Computed values

formula & symmetry & method & remark & net moment [μB/formula unit] \\
\hline
InLa₃N₂ & P6₃/mmc & r2SCAN & the magnetic order is undecided & 0.62 \\
MnTaSi & P6̄2m & PBEsol & other calculations of this phase find no net moment & 0.63 \\
ZnCo₂Ti & I4/mmm & r2SCAN & - & 0.00 \\
Cu₂RbF₅ & Pmc2₁ & r2SCAN & - & 0.00 \\